Computed values

With r²SCAN+D3(BJ)-ATM, we obtain for GaAgSe$_{2}$O$_{8}$ (C2/m, No. 12) (-1% isotropic strain within the (001) plane) a softest optical mode frequency at q = 0 (negative if unstable) of 54.50 cm^-1, a mean electronic dielectric constant ε$_{∞}$ of 3.334 and a direction-averaged n(0) of 1.826.

With HSE, we obtain for NiSc$_{2}$Mg$_{2}$ (I4/mmm, No. 139) a softest optical mode frequency at q = 0 (negative if unstable) of 111.3 cm^-1.

Calculations on BaSiN$_{2}$ (I$\bar{4}$2d, No. 122) (+2.4% isotropic strain within the (110) plane) with GGA-PBEsol yield a softest optical mode frequency at q = 0 (negative if unstable) of 47.70 cm^-1, a mean electronic dielectric constant ε$_{∞}$ of 6.214 and a direction-averaged n(0) of 2.493.

Calculations on InAgGeSe$_{4}$ (I$\bar{4}$, No. 82) with r²SCAN yield a softest optical mode frequency at q = 0 (negative if unstable) of 45.80 cm^-1, a mean electronic dielectric constant ε$_{∞}$ of 7.648, a directionally averaged lattice thermal conductivity κ$_{L}$ at 300 K of 2.236 W m⁻¹ K⁻¹, a lattice thermal conductivity κ$_{⊥}$ (normal to c) at 300 K of 2.245 W m⁻¹ K⁻¹, a c-axis κ$_{lat}$ at 300 K of 2.219 W m⁻¹ K⁻¹ and an orientation-averaged phonon thermal conductivity at 300 K for isotopically pure material of 2.251 W m⁻¹ K⁻¹.

With WC, we obtain for ZnTe (P6$_{4}$22, No. 181) (+2.4% isotropic strain within the (11$\bar{2}$0) plane) a softest optical mode frequency at q = 0 (negative if unstable) of 34.02 cm^-1.

With GGA-PBEsol, we obtain for Zn$_{4}$MgSSe$_{4}$ (R3m, No. 160) (P = 3 GPa) a softest optical mode frequency at q = 0 (negative if unstable) of 29.79 cm^-1, a mean electronic dielectric constant ε$_{∞}$ of 6.541, a direction-averaged n(0) of 2.558 and an optical anisotropy Δn (n$_{e}$ − n$_{o}$) of -0.032.

Calculations on CdBaS$_{2}$O$_{8}$ (R$\bar{3}$, No. 148) with GGA-PBEsol yield a softest optical mode frequency at q = 0 (negative if unstable) of 79.13 cm^-1, a mean electronic dielectric constant ε$_{∞}$ of 3.017, a direction-averaged n(0) of 1.737 and an optical anisotropy Δn (n$_{e}$ − n$_{o}$) of -0.019.

Calculations on MnSiO$_{3}$ (R$\bar{3}$, No. 148) (-0.8% isotropic strain within the (0001) plane) with HISS yield a softest optical mode frequency at q = 0 (negative if unstable) of 184.4 cm^-1.